Calculated properties

1. Mg3MnO2(BO3)2 (space group C2/m), at 300 K: r2SCAN+U median speed (heat carriers along the worst direction) 3.3 km/s, median lifetime (heat carriers along the worst direction) 12 ps
2. Yb₄BaTe₅ (space group R-3m, no. 166): r2SCAN+rVV10 energy of formation -1.87 eV/atom
3. Hg2BrF3 (space group C2/m): r2SCAN r2SCAN gap without the coupling 1.57 eV
4. WVO₄ (space group Pbcn, no. 60): r2SCAN+U mean Bader basin volume (V) 7.7 Å³, mean Bader basin volume (W) 9.7 Å³, mean Bader basin volume (O) 11.6 Å³
5. K2BaBe2H8 (space group R-3m): r2SCAN electron mass (in the ab plane) 0.84 m_e, electron mass (along c) 0.44 m_e
6. Ge4SiC5 (space group Cm): PBEsol theoretical band gap 0.00 eV
7. monolayer PtSe2 on Re(0001): r2SCAN+rVV10 unrelaxed work of separation 1.766 J/m², spacing 2.372 Å, work function of the contact 4.988 eV
8. RbCd2ScBr8 (space group C2/m): r2SCAN+rVV10 nearest neighbours (Cd–Br) 2.51 Å, nearest neighbours (Sc–Br) 2.64 Å, nearest neighbours (Rb–Br) 3.48 Å
9. MgAs₂ (space group I4₁22, no. 98): r2SCAN gap slope with pressure 18.1 meV/GPa, theoretical gap slope with log volume -0.76 eV, theoretical least direct gap slope with log volume -0.76 eV, hydrostatic bulk modulus 42.0 GPa
10. RuCuAl4 (space group P4/mmm), (101) surface, 13.4 Å film: r2SCAN (remark: doubtful: it includes the strain energy of another functional's geometry) surface energy 1.32 J/m2
11. 1L-GaS/1L-In2Se3-oct: r2SCAN+rVV10 binding energy 12.5 meV/Å², spacing 3.47 Å, interface dipole -0.123 eV
12. Al₄NbC₄ (space group P-3m1, no. 164), spin-unpolarized: r2SCAN+rVV10 energy of formation -0.25 eV/atom
13. InPtSc (space group P-62m, no. 189): r2SCAN density 10.12 g/cm³, energy above competing phases -31 meV/atom, cohesive energy 5.06 eV/atom, states at Fermi level 0.75 per eV per atom
14. TiGeTe₆ (space group C2/m, no. 12), neutral vacant Ge site, μ_Ge at the Ge-rich limit: r2SCAN+rVV10 defect formation energy 1.43 eV
15. AlFeSi (space group P4mm, no. 99): r2SCAN largest atomic moment 0.83 μB, magnetisation 0.00 T, size of the spin polarisation at Fermi level 0.00 %, lead of parallel spins over the best other order -7 meV per magnetic atom
16. CrPO₄F (space group P-1, no. 2): r2SCAN+U shifted to the HSE06 gap theoretical onset above band gap 0.00 eV, onset of direct absorption at 10 per μm 1.68 eV, direct absorption at 589 nm 23 per μm, efficiency of an ideal solar cell 0.5 μm thick by direct absorption 31.6 %